DFT results

Formula, Symmetry, Theory, Result
B3 aluminum antimonide, -, LAK, cell volume (Z = 4) 246.1 Å³
La2CuN2, I4/mmm, r2SCAN meta-GGA, unit cell volume (Z = 2) 173.9 Å³
ScTi, Pmma, DFT (PBEsol), unit-cell volume 79.04 Å³; number of formula units Z 2
Ag3AuO6, P1, DFT (PBEsol), cell volume V 125.6 Å³; number of formula units Z 1
Nb7Co, Pm-3, r2SCAN meta-GGA, unit cell volume (8 atoms) 138.2 Å³
LuPtP, P-6m2, DFT-LDA, volume of the conventional unit cell 52.17 Å³; number of formula units Z 1
CrMnPBi, P3m1, PET-OMat-S (machine-learned potential), unit-cell volume (4 atoms) 69.84 Å³
CuHg2BS4, I-4, vdW-DF3-opt1, unit cell volume 304.6 Å³; number of atoms in the cell 16
AgHg2InSe4, I-42m, PET-MAD-S 1.6 (machine-learned potential), volume of the conventional unit cell 461.7 Å³; number of formula units Z 2; volume per atom 28.86 Å³
La2Rh, Pnnm, r2SCAN meta-GGA, unit cell volume (6 atoms) 198.1 Å³
Al4B4N4SbAs3, P-6m2, PBE+D3(BJ), cell volume V 252.3 Å³; number of formula units Z 1
BaSrZr2S6, P-6m2, DFT (PBE), unit cell volume 253.5 Å³; number of formula units Z 1
ordered Hg0.2Cd0.8S, I-4, r2SCAN+rVV10, volume of the unit cell 502.8 Å³; number of atoms in the cell 20
rock-salt SrS, Fm-3m, optB88-vdW, cell volume V (8 atoms) 221.7 Å³
ordered In0.5Ga0.5S0.125Se0.875, Pm, rev-vdW-DF2, volume of the conventional unit cell 430.1 Å³; number of atoms in the cell 16; volume per atom 26.88 Å³
IrNiCoCu, P3m1, DFT (PBEsol), volume of the conventional unit cell 47.81 Å³; number of formula units Z 1
Sc9Zr10N20, R-3m, r2SCAN meta-GGA, "conventional cell volume (hexagonal axes, Z = 3) 1389 Å³; volume per atom 11.87 Å³"
LaY3PSbBi2, Pm, DFT (PBEsol), unit-cell volume (Z = 1) 230.8 Å³
TaIr3Al2, P63/mmc, HSE06 hybrid DFT, unit-cell volume 177.6 Å³; number of formula units Z 2
Ga2AlN2P, Imm2, DFT (PBEsol), unit cell volume 165.0 Å³; number of atoms in the cell 12
In7P2AsSb4, R3m, DFT (PBEsol), unit-cell volume (hexagonal axes) 1300 Å³; number of atoms in the cell 42
Nb4B2SnGe, P-6m2, DFT-LDA, volume of the unit cell 119.7 Å³; number of formula units Z 1
LaPdGeO, P4/nmm, r2SCAN meta-GGA, cell volume V 145.1 Å³; number of formula units Z 2; volume per atom 18.13 Å³
HfZr2TiC2N2, C2/m, PET-OMat-S (machine-learned potential), conventional cell volume 189.7 Å³; number of formula units Z 2; volume per atom 11.85 Å³
Cd4MgS4Te, I-4m2, DFT (PBEsol), cell volume 518.5 Å³; number of formula units Z 2; volume per atom 25.93 Å³
CsLiHgSe2, I-4m2, rSCAN, unit-cell volume 289.4 Å³; number of formula units Z 2
SnSi4, R-3m, GFN1-xTB (tight binding), cell volume (hexagonal axes) 710.8 Å³; number of formula units Z 6
Ta2MoSe2S4, P3m1, r2SCAN+rVV10, volume of the unit cell (9 atoms) 184.9 Å³
Ba2IrCuS6, I4/m, MACE-MPA-0 (machine-learned potential), conventional cell volume 463.4 Å³; number of formula units Z 2; volume per atom 23.17 Å³
IrPtAl2, Cmme, HISS, volume of the conventional unit cell (Z = 4) 224.1 Å³
MnB3, C2/m, r2SCAN meta-GGA, unit cell volume (Z = 4) 118.7 Å³; volume per atom 7.420 Å³
Nd2S3, Pnma, r2SCAN meta-GGA, volume of the unit cell (20 atoms) 478.0 Å³